Crystal  Symmetry  Case  Theory  Result
NaPb2BiO6  R3  gap: HSE06, wavelength: 1899, pitch: 855, height: 948  Meep, on r²SCAN with the gap of HSE06  efficiency of a flat lens's zone at 1899 nm 57 %
CrF₃ (chromium(III) fluoride)  R-3c, rhombohedral  (10-14) surface plane, terminated by a half layer of CrF over F  r²SCAN+U  mean surface energy 0.98 J/m²; filled surface states above valence top 1.44 eV; mean tensile surface stress averaged over directions -1.0 N/m